Simulation summary

According to GGA-PBEsol, LiPtScSn [F-43m, #216] (+3% biaxial (001) strain at constant perpendicular cell length) has a ΔE vs. the undeformed cell of 21.75 meV/atom and an average in-plane stress (σ_xx + σ_yy)/2 (tensile > 0) of 6.579 GPa.